{"compound": "melilite-type Sr2MnSi2O7", "method": "HSE06", "theoretical direct band gap [eV]": 4.32}
{"compound": "orthorhombic CsCaInSe3", "space_group": "Cmcm", "method": "r²SCAN+rVV10", "dNN(In–Se) [Å]": 2.53, "dNN(Ca–Se) [Å]": 2.98, "dNN(Cs–Se) [Å]": 3.63}
{"compound": "cubic Sr2AlNbO6", "space_group": "Fm-3m", "method": "HSE06", "theoretical direct band gap [eV]": 4.52, "theoretical SOC-corrected band gap [eV]": 4.48}
{"compound": "LaCu3O4", "space_group": "Pm-3n", "method": "r2SCAN", "root-mean-square displacement of La along one axis at 298 K [Å]": 0.068, "root-mean-square displacement of Cu along one axis at 298 K [Å]": 0.081, "root-mean-square displacement of O along one axis at 298 K [Å]": 0.089}
{"compound": "NbS2IBr", "space_group": "P-1", "method": "r²SCAN+D3(BJ)-ATM", "theoretical smallest direct gap [eV]": 1.635}
{"compound": "monoclinic Sc2GeO5", "space_group": "C2/c", "method": "r2SCAN", "theoretical direct band gap [eV]": 5.04}
{"compound": "Np2Se5", "space_group": "P42/nmc", "method": "r2SCAN", "average interband dielectric loss factor ε″ over the 800–2500 nm band": 14}
{"compound": "Bi3ScO6", "space_group": "R-3", "system": "Bi vacancy, in the growth that favours it most", "method": "r²SCAN with HSE06 band edges", "formation energy (EF = Eg/2) [eV]": 0.47}
{"compound": "monoclinic Co2PdTa4Se12", "space_group": "C2/m", "method": "r²SCAN+rVV10", "Co 3d orbital occupancy per atom": 7.8, "occupied Co 3d band centre relative to EF [eV]": -1.89, "Pd 4d orbital occupancy per atom": 9.0, "occupied Pd 4d band centre relative to EF [eV]": -3.04, "Ta 5d orbital occupancy per atom": 3.9, "Se 4p orbital occupancy per atom": 4.3}
{"compound": "Pb3ZrTi2O9", "space_group": "Pmm2", "system": "Mn on Zr's site", "method": "r²SCAN, against HSE06's band edges", "depth of the donor charge transition level from the CBM [eV]": 3.15, "EA − EV [eV]": 1.72, "deepest defect level measured from the nearest band edge [eV]": 1.67, "peak emission energy Eem of the defect [eV]": 0.61, "classical capture barrier [eV]": 0.08}
{"compound": "monoclinic Cd4SiAs4", "space_group": "P2_1", "system": "spin-paired calculation", "method": "r²SCAN+rVV10", "atomic volume [Å³ per atom]": 24.5}
{"compound": "hexagonal CrN", "space_group": "P-6m2", "method": "HSE06", "theoretical bandgap energy [eV]": 0.00}
{"compound": "BeCdGe2As4", "space_group": "I-42m", "method": "r2SCAN", "E_f [eV/atom]": -0.15}
{"compound": "LiNb2O4", "space_group": "Pnnm", "method": "r2SCAN", "density of electronic states at εF [per eV per atom]": 0.46}
{"compound": "rhombohedral RbTl2VCl6", "space_group": "R-3", "method": "r²SCAN+U+rVV10", "absolute value of the spin moment μS at the V site (SOC included) [μB]": 1.75, "total spin magnetic moment with spin-orbit coupling [μB per formula unit]": 2.00}
{"compound": "monoclinic HgIn2ICl", "space_group": "C2/m", "method": "r²SCAN+rVV10", "absolute value of the nuclear quadrupole coupling constant of chlorine [MHz]": 1.87, "highest NQR transition frequency for Cl [MHz]": 0.936}
{"compound": "tetragonal BaNb4O6", "space_group": "P4/mmm", "method": "r2SCAN", "bulk modulus B [GPa]": 203}
{"compound": "triclinic C12H9ClN2O2Ru", "space_group": "P-1", "method": "r²SCAN+rVV10", "Bader partial charge averaged over N sites [e]": -1.30, "Bader partial charge averaged over H sites [e]": 0.07, "Bader partial charge averaged over Ru sites [e]": 1.05, "Bader partial charge averaged over C sites [e]": 0.33, "Bader partial charge averaged over O sites [e]": -1.21, "Bader partial charge averaged over Cl sites [e]": -0.69}
{"compound": "Sc8CoNi2", "space_group": "C2/m", "system": "(100) surface, ending in half a plane of Co over Sc", "method": "r2SCAN", "average surface stress (fxx + fyy)/2 (positive in tension) [N/m]": 1.6}
{"compound": "delafossite CuScO2", "space_group": "R-3m", "system": "point defect Zr_Sc", "method": "r²SCAN with HSE06 band edges", "remark": "further charges may be stable", "photoluminescence linewidth at 300 K for recombination of a valence-band hole with the defect in charge state -1 [eV]": 0.48}
{"compound": "β-TaNO", "space_group": "P21/c", "system": "P substituting for N, 4.17% P", "method": "HSE06", "unit-cell edge length a [Å]": 4.990, "b-axis lattice constant [Å]": 5.053, "c-axis length [Å]": 5.208, "mean dopant-site bond length (CN = 4) [Å]": 2.361, "relative change in mean atomic volume [%]": 1.763}
{"compound": "orthorhombic Ta4Cu", "space_group": "Fmmm", "method": "PBEsol", "minimum optical phonon frequency ω_min at the Γ point (imaginary modes negative) [cm^-1]": 47.55}
{"compound": "tetragonal Ba3Sc2O5S", "space_group": "P4/mmm", "method": "r2SCAN", "E_f [eV/atom]": -3.26}
{"compound": "pyrochlore Sc2Si2O7", "space_group": "Fd-3m", "method": "LDA", "mean high-frequency relative permittivity": 4.469, "isotropically averaged refractive index n(λ → ∞)": 2.114, "ne − no": 0.000, "experiment": "Sc2Si2O7 (thortveitite, C2/m): refractive index = 1.793 (single crystal, at 589 nm, middle principal value)"}